DFT results

When Ba₃Pd₄Bi₂Sb₂ (P3̄m1) is calculated with r²SCAN+rVV10, the distance to the convex hull is 95 meV per atom, the E_coh per atom is 3.98 eV atom⁻¹, the total DOS at the Fermi energy is 0.46 per eV per atom, the bare Sommerfeld coefficient is 11.9 mJ/(mol K²), the ρ_calc is 7.69 g/cc and the formation energy E_f calculated with spin–orbit coupling (SOC) is -0.765 eV atom⁻¹.